Computed values

tetragonal LaRu₂Si₂ in I4/mmm by DFT (r2SCAN) => lowest principal value of ρe-ph at 300 K from r2SCAN with any correction for spin-orbit interaction 10.02 uOhm cm
TbPdAl in P-62m by DFT (r2SCAN) => lowest principal value of ρe-ph at 300 K from r2SCAN with any correction for spin-orbit interaction 22.80 uOhm cm
tetragonal Nb₅Ga₂Si in I4/mcm, spin-orbit: if heavy by DFT (r2SCAN) => lowest principal value of ρe-ph at 300 K from r2SCAN with any correction for spin-orbit interaction 38.76 uOhm cm, resistivity along the most resistive direction divided by that along the least resistive (r²SCAN, any spin-orbit correction included) 1.28, ρph(77 K) from Ziman's formula (r2SCAN, with any SOC correction) 5.76 uOhm cm, phonon-limited TCR at 300 K (r2SCAN, including any SOC correction) 0.370 % per K, Drude momentum relaxation time of electrons at 300 K in r2SCAN, with any spin-orbit coupling correction included 11.0 fs, plasma energy ħω_p calculated with r2SCAN, including any SOC shift 3.27 eV
Sc5PS4 in I4/m, spin-orbit: if heavy by DFT (r2SCAN) => lowest principal value of ρe-ph at 300 K from r2SCAN with any correction for spin-orbit interaction 21.78 uOhm cm, resistivity along the most resistive direction divided by that along the least resistive (r²SCAN, any spin-orbit correction included) 1.15, phonon contribution to the electrical resistivity at 77 K (Ziman formula) 2.87 uOhm cm, phonon-limited TCR at 300 K (r2SCAN, including any SOC correction) 0.378 % per K, Drude momentum relaxation time of electrons at 300 K in r2SCAN, with any spin-orbit coupling correction included 6.8 fs, plasma energy ħω_p calculated with r2SCAN, including any SOC shift 5.51 eV